Computed values

PBEsol predicts that orthorhombic TaW₅ (space group #65) has a volume of the unit cell (Z = 2) of 191.3 Å³.